DFT results

We ran DFT-r2SCAN on SiTeS (P3221, no. 154) and found that its net magnetic moment is 0.00 μB/formula unit.
When TlAlO2 (Fd-3m, no. 227) is calculated with DFT-r2SCAN, the net magnetic moment is 0.00 μB/formula unit.
We ran DFT-r2SCAN on silica (R-3, no. 148) and found that its net magnetic moment is 0.00 μB/formula unit.
We ran DFT-r2SCAN on NaCr2Te4 (P2/m, no. 10) (remark: the magnetic order is undecided) and found that its net magnetic moment is 5.54 μB/formula unit.